{"formula": "trigonal NiInGaS4", "sg": "P3m1, trigonal", "xc": "r2SCAN meta-GGA", "stabilisation energy of the lowest-energy order found (collinear or non-collinear) with respect to the candidate's own magnetic order [meV per magnetic atom]": 12.3, "energy gain of noncollinear order at fixed geometry [meV per magnetic atom]": 1.0, "E(lowest collinear) − E(noncollinear) [meV per magnetic atom]": 0.0, "stabilisation energy of non-coplanar magnetic order with respect to the lowest-energy planar or collinear order [meV per magnetic atom]": 0.0, "stabilization energy of the lowest collinear or noncollinear state relative to the ferromagnet [meV per magnetic atom]": 13, "magnetisation with non-collinear order allowed [T]": 0.00}